cesium hexafluororhenate(IV) in P-3m1 by r²SCAN -> ΔE_hull 0.0 meV/atom, energy of cohesion 4.37 eV per atom, ρ 5.52 g/cc, E_form (SOC) -2.791 eV per atom
Fr2GeCl4 in I4/mmm by r2SCAN+rVV10 -> ΔE_hull 25 meV/atom, ρ 4.58 g/cc, E_form (SOC) -1.751 eV per atom
Cs2S2O3·H2O in C2/m by r²SCAN -> ΔE_hull 28 meV/atom, energy of cohesion 3.82 eV per atom, ρ 3.57 g/cc
AuAg2AsS4 in I-4 by r²SCAN -> ΔE_hull 93 meV/atom, energy of cohesion 3.04 eV per atom, ρ 5.67 g/cc, E_form (SOC) -0.055 eV per atom
TiAcRbSe4 in P21/m by r2SCAN+rVV10 -> ΔE_hull 2 meV/atom, energy of cohesion 4.68 eV per atom, ρ 5.02 g/cc, E_form (SOC) -1.761 eV per atom
C4H3NO3 in P21/c by r2SCAN+rVV10 -> ΔE_hull 186 meV/atom, energy of cohesion 5.22 eV per atom, ρ 1.80 g/cc
Cu2PrLaO2S2 in P4mm by r²SCAN (remark: 4f levels left out) -> ΔE_hull 3 meV/atom, ρ 6.23 g/cc
alpha-anhydrous cadmium sulfate by r²SCAN -> ΔE_hull 0.0 meV/atom, energy of cohesion 4.10 eV per atom, ρ 4.71 g/cc [lab value: density = 4.691 g/cm³ (orthorhombic)]